Simulation summary

[r²SCAN] Pt5Zn2Sn (space group Pbam): imaginary part of the interband dielectric function at 0.5 eV = 33, imaginary part of the interband dielectric function at 0.75 eV = 41, imaginary part of the interband dielectric function at 1 eV = 54, imaginary part of the interband dielectric function at 1.25 eV = 56, imaginary part of the interband dielectric function at 1.5 eV = 59, imaginary part of the interband dielectric function at 2 eV = 29
[r²SCAN + SOC] ordered In₀.₇₅Al₀.₂₅Sb (space group P-43m, no. 215), hole carriers (remark: The undoped crystal's own electrons and holes change the coefficient by 10 μV/K or more up to 10¹⁸ per cm³ at 600 K and up to 10¹⁹ at 900 K, and the second set's often at heavier doping and lower temperature too. Those values, of which some even have their sign reversed, hang on the gap, and on giving electrons and holes the same relaxation time. r2SCAN usually makes a gap too narrow. HSE06 gives these bands a gap of 0.60 eV): (S²σ/τ)_max at T = 600 K subject to abs(S) ≥ 100 μV/K = 15 ×10¹⁰ W/(m K² s), (S²σ/τ)_max at T = 900 K subject to abs(S) ≥ 100 μV/K = 34 ×10¹⁰ W/(m K² s)
[r²SCAN] SrY₂Si₃O₁₀ (space group P-1, no. 2), at 600 kelvin: third- to second-order force ratio F3/F2 in percent at classical thermal displacements = 19, four-phonon scattering as a percentage of all scattering of heat-carrying phonons = 17, tunnelling contribution as a percentage of thermal conductivity = 35
[PET-OMat-S (machine-learned potential)] Rb2K2CdP2 (space group R-3m): stiffness matrix element C44 = 6.14 GPa, polycrystalline Poisson's ratio ν (Hill average) = 0.276, polycrystalline longitudinal sound velocity = 3.058 km s⁻¹, polycrystalline shear wave velocity = 1.701 km s⁻¹, Debye temperature derived from elastic moduli = 166.1 K
[r²SCAN] CuSn(BO₃)₂ (space group P-1, no. 2): CBM effective mass = 29.00 m₀
[r²SCAN] Zr2CoIr3Si4 (space group P-4m2): Ir–Si nearest-neighbor distance = 2.34 Å, Co–Si nearest-neighbor distance = 2.35 Å, Zr–Si nearest-neighbor distance = 2.92 Å
[HSE06] Ba₀.₁Ca₀.₉WO₄ (space group I4₁/a, no. 88), randomly substituted solid solution: computed band gap with SOC = 5.71 eV, computed band gap bowing parameter = 0.30 eV
[r²SCAN] Ca6Cu2Au (space group Immm): heat of formation = -0.20 eV per atom
[r²SCAN] MgGa4Al (space group P6/mmm): heat of formation = 0.04 eV per atom
[r²SCAN+rVV10] Rb₂ScU₂S₆ (space group C2/m, no. 12): cohesive energy = 5.17 eV per atom, calculated density = 4.62 g/cm^3, spin-orbit-corrected formation energy per atom = -1.865 eV per atom
[r²SCAN + SOC] Ag₂HgGeTe₂Se₂ (space group Fmm2, no. 42) (remark: The undoped crystal's own electrons and holes change the coefficient by 10 μV/K or more up to 10¹⁹ per cm³ at 300 K, up to 10²⁰ at 600 K and up to 10²⁰ at 900 K, and the second set's often at heavier doping and lower temperature too. Those values, of which some even have their sign reversed, hang on the overlap, and on giving electrons and holes the same relaxation time. r2SCAN can close a real gap. HSE06 gives these bands a gap of 0.20 eV): intrinsic electrical conductivity divided by the relaxation time at 300 K = 0.82 ×10¹⁸ per Ω m s, intrinsic electrical conductivity divided by the relaxation time at 600 K = 2.8 ×10¹⁸ per Ω m s, intrinsic electrical conductivity divided by the relaxation time at 900 K = 6.0 ×10¹⁸ per Ω m s
[r²SCAN] Ag₂Zn₃Ga₈ (space group Cmmm, no. 65): width of the hyperbolic frequency range = 0.00 eV, average interband dielectric loss factor ε″ over the 800–2500 nm band = 74
[revPBE] zircon GdVO₄: orientation-averaged shear modulus G = 42.9 GPa, orientation-averaged Young's modulus = 114 GPa, Poisson coefficient ν in the isotropic approximation = 0.326, stiffness matrix element C11 = 187 GPa, stiffness matrix element C12 = 35.8 GPa, stiffness matrix element C13 = 74.0 GPa
[PET-MAD-S 1.6 (machine-learned potential)] PbCdSe₂ (space group P4/nmm, no. 129) (remark: without LO-TO splitting): top zone-centre optical mode = 174 1/cm
[HSE06] zinc-blende GaAs, Tiᵢ diffusion, charge state +1, unpaired electrons: 3: migration barrier for 3D percolation = 1.59 eV
[PBEsol] Y₂VIr₃ (space group R-3m, no. 166), Ta substituting for vanadium, 1 out of 4: substitution energy E_sub = -0.17 eV
[r²SCAN] V4AlGeC2 (space group P-6m2): electric field gradient Vzz at Al = -3.58 ×10²¹ V/m², asymmetry parameter of the electric field gradient at Al = 0.00, Al quadrupolar coupling constant CQ (absolute value) = 12.7 MHz, highest ν_NQR(Al) = 3.80 MHz, electric field gradient Vzz at Ge = -18.1 ×10²¹ V/m², asymmetry parameter of the electric field gradient at Ge = 0.00
[r²SCAN] Hf₄TaN₄ (space group I4/m, no. 87): unscreened plasma energy of the conduction electrons = 3.70 eV, smallest principal value of unscreened ħω_p = 2.89 eV, position of the lowest plasmon resonance = 19.46 eV, LSPR quality factor −ε′/ε″ (λ = 633 nm) = 0.13, total solar absorptance of an opaque surface = 40 %, T_vis of a 10 nm film = 24 %
[r²SCAN] Na₄Zn₂SnGe (space group Amm2, no. 38): optical absorption per unit volume of a small spherical particle in water between 400 and 700 nm = 12 μm²/μm³, optical absorption per unit volume of a small spherical particle in water between 700 and 1350 nm = 1.7 μm²/μm³
[r²SCAN] ScPd₆Te (space group P4/mmm, no. 123): heat of formation = -0.53 eV per atom
[HSE06] LaRh2SbAs (space group P4/nmm): electronic density of states near the Fermi level (within about 0.2 eV) = 0.404 states/eV per atom
[HSE06] HfTiCu (space group Cmmm, no. 65): computed band gap Eg = 0.00 eV
[HSE06] BaZrSe₃ (space group C222₁, no. 20): computed smallest direct band-gap energy Eg,dir = 0.13 eV, computed band gap with SOC = 0.17 eV, computed minimum vertical band gap in the presence of SOC = 0.17 eV
[r²SCAN] (110)-oriented Sc₂Cr₄Al₃C₃ surface (space group C2/c, no. 15), terminated by Sc over Al and, on the other side, terminated by CrC over Cr: average surface energy = 2.33 J/m2, mean direction-averaged surface stress (tensile positive) = 0.8 N/m
[r²SCAN] BaGa₂Sb₂O₇ (space group R32, no. 155): no = 1.876, refractive index for polarisation parallel to the c-axis = 1.751
[HSE06] Ca₂NiPdO₆ (space group R3, no. 146): a = 5.225 Å, length of lattice vector c = 14.97 Å, calculated density = 4.803 g/cm^3, ⟨dNN⟩ = 1.960 Å
[r²SCAN+U+rVV10 shifted to the HSE06 gap] CrICl₂ (space group C2/m, no. 12): absorption threshold for vertical transitions at α = 1 μm⁻¹ = 2.90 eV, computed excess of the optical onset over the energy gap = 0.14 eV, absorption threshold for vertical transitions at α = 10 μm⁻¹ = 3.24 eV, coefficient of direct absorption for 589 nm light = 0.00 per μm, ideal PCE at 0.5 μm absorber thickness (direct transitions only) = 5.8 %
[r²SCAN] Sr₂Au₄Ga₃Si (space group P-4m2, no. 115): computed band gap with SOC = 0.00 eV
[HSE06] CaRuIrSi₂ (space group I-4m2, no. 119): heat of formation = -0.97 eV per atom
[r²SCAN+rVV10] C38H34Br2P2Pd (space group P-1): n(Pd 4d) per atom summed over filled states = 9.1, centroid of the occupied Pd 4d PDOS (E_VBM = 0) = -1.80 eV, n(C 2p) per atom summed over filled states = 3.1, n(P 3p) per atom summed over filled states = 2.8, n(H 1s) per atom summed over filled states = 0.7, centroid of the occupied H 1s PDOS (E_VBM = 0) = -5.60 eV
[HSE06 + SOC] La₂GeWO₈ (space group I-4, no. 82), hole carriers: thermoelectric power (TEP) at 300 K with doping of 1e+18 per cubic centimetre = 769 uV/K, thermoelectric power (TEP) at 300 K with doping of 1e+19 per cubic centimetre = 570 uV/K, thermoelectric power (TEP) at 300 K with doping of 1e+20 per cubic centimetre = 372 uV/K, thermoelectric power (TEP) at 300 K with doping of 1e+21 per cubic centimetre = 178 uV/K
[r²SCAN] Cu₂NiZrO₄ (space group P2/m, no. 10) (remark: doubtful): direction-averaged hole mass mh (harmonic mean) = 1.267 m₀